Calculated properties

formula & space group & theory & result \\
\hline
tetragonal Ga$_2$NbV$_2$ & P4/mbm & r2SCAN & unit cell volume (Z = 2) 148.9 Å³ \\
tetragonal TcLiO$_4$ & I-4 & r2SCAN+rVV10 & unit cell volume 223.0 Å³; number of formula units Z 2 \\
Rh7Sn & Fm-3m & WC & unit cell volume 459.5 Å³; number of formula units Z 4; volume per atom 14.36 Å³ \\
tetragonal AgPd$_8$ & I4/mmm & BEEF-vdW & unit cell volume 288.7 Å³; number of atoms in the cell 18 \\
hexagonal Cd$_2$Sr & P6$_3$/mmc & r2SCAN & conventional cell volume 329.3 Å³; number of atoms in the cell 12; volume per atom 27.44 Å³ \\
monoclinic GeSi$_3$O$_8$ & C2/m & PBE & unit cell volume 203.0 Å³; number of formula units Z 2 \\
orthorhombic TiZrSi$_4$ & Amm2 & PBEsol & unit cell volume 181.8 Å³; number of formula units Z 2; volume per atom 15.15 Å³ \\
orthorhombic PtPd$_2$Cs$_2$S$_4$ & Fmmm & MACE-MPA-0 (machine-learned potential) & unit cell volume (36 atoms) 1031 Å³ \\
orthorhombic Sn$_2$AlNa & P2$_1$2$_1$2$_1$ & PBE & unit cell volume (16 atoms) 449.8 Å³ \\
MnFeCo3Ni3 & C2/m & PBEsol & unit cell volume 169.3 Å³; number of atoms in the cell 16 \\
monoclinic Ni$_2$PtIrZr$_4$Ge$_8$ & Cm & MACE-MPA-0 (machine-learned potential) & unit cell volume (Z = 2) 569.5 Å³ \\
A-type Pr$_2$O$_3$ & - & PBEsol & conventional cell volume 77.65 Å³; number of formula units Z 1; volume per atom 15.53 Å³ \\
CdI2-type VCl$_2$ & - & r2SCAN & unit cell volume 67.41 Å³; number of formula units Z 1 \\
Ag2GeS3 & Cmc21 & B3LYP & cell volume (24 atoms) 578.2 Å³; volume per atom 24.09 Å³ \\
orthorhombic IrCa$_3$N & Pnma & r2SCAN & unit cell volume 412.6 Å³; number of formula units Z 4 \\
tetragonal Ga$_2$CoMgCa & P4/mmm & PBEsol & volume of the conventional unit cell (Z = 1) 97.33 Å³; volume per atom 19.47 Å³ \\
rhombohedral B$_7$N$_6$As & R3m & HSE06 & cell volume (hexagonal axes) 304.3 Å³; number of atoms in the cell 42 \\
TaVC2 & I41/amd & r2SCAN & unit-cell volume 163.8 Å³; number of atoms in the cell 16 \\
tetragonal V$_2$RbHSe$_2$ & P4/mmm & HSE06 & volume of the unit cell (Z = 1) 123.4 Å³ \\
monoclinic SnCdAg$_2$S$_3$Se & Cm & vdW-DF3-opt1 & unit cell volume (16 atoms) 396.1 Å³ \\
tetragonal Zn$_4$MgBa$_5$ & P4/mmm & r2SCAN & unit cell volume 354.0 Å³; number of formula units Z 1; volume per atom 35.40 Å³ \\
Hf2Ta2GaSi & C2 & PBEsol & unit-cell volume 206.8 Å³; number of formula units Z 2 \\
alpha-Na$_3$SbS$_4$ & - & B3LYP & volume of the conventional unit cell (16 atoms) 434.4 Å³; volume per atom 27.15 Å³ \\
orthorhombic bixbyite Mn$_2$O$_3$ & - & RPBE & cell volume V 876.8 Å³; number of formula units Z 16; volume per atom 10.96 Å³ \\